Formula & Symmetry & Theory & Unit cell volume [Å³] & Number of atoms in the cell \\
\hline
LaNi2SnP & P4/nmm & PBEsol & 175.4 & 10 \\